Q: What does r2SCAN meta-GGA give for ScAl (Cmcm)?
A: The unit cell volume is 161.0 Å³ and the number of formula units Z is 4.

Task: estimate the WC result for In2Te3 (#109).
Answer: volume of the conventional unit cell (Z = 4) 811.0 Å³

Task: estimate the optB86b-vdW result for CO2 (#60).
Answer: conventional cell volume (12 atoms) 171.6 Å³

Task: estimate the GGA-PBEsol result for Na2S3 (#36).
Answer: volume of the unit cell 411.2 Å³ and number of atoms in the cell 20